Simulation summary

Compound	Symmetry	Functional	Result
rhombohedral tellurium trioxide (TeO3)	R-3c	r2SCAN meta-GGA	(s11 + s12) at T = 0 K 6.71 1/TPa; compliance coefficient S13 (0 K) -2.03 1/TPa; compliance coefficient S33 (0 K) 4.65 1/TPa
wurtzite magnesium telluride	-	r2SCAN+rVV10	(s11 + s12) at T = 0 K 15.2 1/TPa; compliance coefficient S13 (0 K) -6.40 1/TPa; compliance coefficient S33 (0 K) 21.5 1/TPa
berndtite (tin disulfide)	P-3m1	r2SCAN+rVV10	(s11 + s12) at T = 0 K 6.24 1/TPa; compliance coefficient S13 (0 K) -2.56 1/TPa; compliance coefficient S33 (0 K) 39.5 1/TPa
orthorhombic hafnia (HfO2)	Pca2_1	r2SCAN meta-GGA	compliance coefficient S11 (0 K) 3.18 1/TPa; compliance coefficient S22 (0 K) 2.96 1/TPa; compliance coefficient S33 (0 K) 2.81 1/TPa; compliance coefficient S12 (0 K) -0.91 1/TPa; compliance coefficient S13 (0 K) -0.53 1/TPa; compliance coefficient S23 (0 K) -0.72 1/TPa